formula; symmetry; system; functional; remark; result
Ca3GeCl8; R-3m; -; r²SCAN+rVV10; -; "NN Ge–Cl separation 2.69 angstrom; NN Ca–Cl separation 2.72 angstrom"
AlxGa1−xN (x = 0.5)/AlxGa1−xN (x = 0.875), strained to AlN (0001); -; -; HSE06+SOC; -; "band offset CBM(second layer) − CBM(first layer) 0.554 eV; computed bandgap of the first layer 4.37 eV; computed bandgap of the second layer 5.33 eV"
Na2CeNpTe4; P2/m; -; r²SCAN+rVV10; -; atomic volume 33 Å³/atom
ScPd3Au2; Cmmm; -; r²SCAN; -; DOS at E_F 0.31 per eV per atom
Ba6N2Te3; R-3c; T/K = 300; r²SCAN+rVV10; -; "wavenumber below which modes carry 50% of the heat in a polycrystal with 100 nm grains 37 cm⁻¹; wavenumber below which modes carry 90% of the heat in a polycrystal with 100 nm grains 241 cm⁻¹"
InTaS2; P-6m2; -; r²SCAN; -; "G 32.2 GPa; elastic modulus (E) 81.5 GPa; Poisson's ratio ν 0.26; ρ_calc 7.14 g cm⁻³; modulus of hydrostatic compression 55.7 GPa; universal elastic anisotropy (A_U) 3.8"
hcp ruthenium metal; P63/mmc; substitutional zinc dopant (ZnRu), substituted fraction x = 1/36; GGA-PBEsol; -; density of states N(E) averaged over approximately E_F ± 0.4 eV 0.815 states/eV per atom
RbCsPdC2; P3m1; -; GGA-PBEsol; -; "isotropic shear modulus μ (Hill approximation) 13.49 GPa; VRH-averaged elastic modulus E 35.74 GPa; C11 33.86 GPa; C12 18.08 GPa; C13 11.26 GPa"
ordered W0.25Mo0.75B; Imm2; -; r²SCAN; -; "plasma frequency 5.56 eV; root-mean-square Fermi velocity 6.27 ×10⁵ m/s; ρ·λ 10.6 ×10⁻¹⁶ Ω m²; min. plasma freq. 4.74 eV; maximum plasma frequency 5.96 eV; ρλ product along the best axis 9.16 ×10⁻¹⁶ Ω m²"
La4C7; P21/c; -; r²SCAN; -; bulk elastic modulus 97 GPa
HfAgGa2; P4/mmm; -; vdW-DF3-opt1; -; atomic volume 17 Å³/atom
Cs2Ca2InCl7; I4/mmm; -; r²SCAN+rVV10; -; effective hole mass parallel to the ab plane 1.6 m_e
AgCuRe2O8; C2/m; -; r²SCAN+rVV10; -; "convex hull distance ΔE_hull 94 meV/atom; cohesive energy E_c 5.20 eV atom⁻¹; ρ_calc 6.10 g cm⁻³; energy of formation including the spin-orbit interaction -1.343 eV atom⁻¹"
Ba2HfO4; I4/mmm; external pressure of 15 GPa; GGA-PBEsol; doubtful: two programs disagree under PBEsol; bulk elastic modulus 191 GPa
ZnBi2Te; R3m; same cell size and shape as ZnSb2Te; HSE06+D3(BJ); -; computed band gap 0.2 eV
Cd3BeS4; P-43m; lithium-on-cadmium substitution (LiCd), under the most favorable growth conditions for the defect; r²SCAN with HSE06 band edges; -; formation energy with the Fermi level at midgap 0.17 eV
Sc4Pt3Cu; R-3m; -; r²SCAN; metallic, and in good metals electrons carry most of the heat; "B/G ratio 2.93; longitudinal wave velocity 4.48 km/s; transverse elastic wave velocity v_t 2.17 km/s; Debye velocity 2.44 km/s; Debye temperature (Θ_D) 279 K; minimum lattice thermal conductivity κ_min 0.73 W/(m K)"
CsPu(SO4)2; R-3; -; r²SCAN+U; -; formation energy -2.3 eV atom⁻¹
NbCoNiGa; F-43m; -; r²SCAN+SOC; -; "orbital magnetic moment of cobalt with spins along [1 −1 1] 0.046 μB; orbital magnetic moment of nickel with spins along [1 −1 1] 0.009 μB; orbital magnetic moment of cobalt with spins along [110] 0.051 μB; orbital magnetic moment of nickel with spins along [110] 0.005 μB"
barium zinc oxysulfide; Cmcm; free carriers (electrons); r²SCAN+SOC; -; "largest ratio of power factor to scattering time at 300 K 3.5 ×10¹⁰ W/(m K² s); largest ratio of power factor to scattering time at 600 K 12 ×10¹⁰ W/(m K² s); largest ratio of power factor to scattering time at 900 K 24 ×10¹⁰ W/(m K² s)"
AlTi7N8; Fm-3m; -; r²SCAN; -; bulk elastic modulus 293 GPa
Fe6Ge2B; P-62m; -; r²SCAN; -; "NN Fe–B separation 2.11 angstrom; NN Fe–Ge separation 2.45 angstrom"
ordered InSb0.25P0.75; Pm-3m; -; HISS; -; computed band gap 0.0 eV
AgAu9In2; P4/mmm; neutral vacancy on the silver sublattice (VAg), Ag-rich growth conditions; r²SCAN; -; "unrelaxed defect formation energy 0.78 eV; net magnetic moment change Δμ 0.0 μB"
Sr2ZrO4; Pbam; Fe on Zr's site, in the growth that favours it most; r²SCAN with HSE06 band edges; further charges may be stable; "formation energy in the -1 charge state with the Fermi level at the valence band maximum 3.48 eV; formation energy in the -2 charge state with the Fermi level at the valence band maximum 7.04 eV"
La5Ru3Al2; I213; -; r²SCAN; -; "high-frequency edge of the phonon DOS 275 cm⁻¹; centroid of the phonon DOS 122 cm⁻¹; Debye characteristic temperature from the first moment of the phonon spectrum 234 K; largest frequency gap in the phonon band structure 89 cm⁻¹; phonon zero-point energy E_ZP 22.7 meV/atom; specific heat c_v at 298 K 0.228 J/(g K)"
InAl3(BO3)4; R32; -; r²SCAN; -; specific heat c_v at 298 K 0.670 J/(g K)
NaYP2S6; P-1; neutral P-on-S antisite (site 5 of 6), 40-atom cell; HSE06; doubtful; computed maximum bandgap in the neighbourhood of the Fermi energy 1.798 eV
P63/mmc Hf3Al3C5(0001) on P63/mmc Zr(0001); -; -; r²SCAN+rVV10; -; "work per unit area to separate the interface into two free surfaces 4.24 J/m^2; d_min (film–substrate) 2.97 angstrom; work function of the film minus that of the substrate -0.612 eV"
SrPdIrO6; P-31c; -; r²SCAN; -; "Néel temperature 68 K; mean-field estimate of the ordering temperature 85 K; Θ_CW 27 K; magnon bandwidth 19 meV; speed of the fastest magnons 4.6 km/s"
ScSbSe3; R3m; vacancy on the scandium sublattice (VSc); r²SCAN+rVV10 with HSE06 band edges; further charges may be stable; "E(0/-1) - E_VBM 0.01 eV; E_CBM - E(0/-1) 1.23 eV; E(-1/-2) - E_VBM 0.04 eV; E_CBM - E(-1/-2) 1.20 eV; E(-2/-3) - E_VBM 0.09 eV; E_CBM - E(-2/-3) 1.15 eV"
TaRu3; I4/mmm; -; TPSS; -; "density of states N(E) averaged over approximately E_F ± 0.2 eV 1.036 states/eV per atom; Fermi-surface average of v_F 4.370 10⁵ m/s"